{"compound": "rhombohedral Mo2NbTe5I", "space_group": "R3m", "method": "HSE06 with spin-orbit coupling", "ΔE_g (smallest vertical gap minus band gap, HSE06 with SOC) [eV]": 0.00, "SOC-induced band gap narrowing (HSE06) [eV]": 0.15}
{"compound": "vacancy-ordered double perovskite SnK2I6", "space_group": "Fm-3m", "method": "HSE06 with spin-orbit coupling", "ΔE_g (smallest vertical gap minus band gap, HSE06 with SOC) [eV]": 0.00, "SOC-induced band gap narrowing (HSE06) [eV]": 0.13}
{"compound": "CsK2P11", "space_group": "R32", "method": "HSE06 with spin-orbit coupling", "ΔE_g (smallest vertical gap minus band gap, HSE06 with SOC) [eV]": 0.10, "SOC-induced band gap narrowing (HSE06) [eV]": 0.00}